With r2SCAN+rVV10, we obtain for non-crystalline As14Sb36Se50 (remark: a learned potential made the glass) a phonon contribution to the entropy at room temperature of 5.34 k_B per atom and an E_ZPE of 22.5 meV/atom.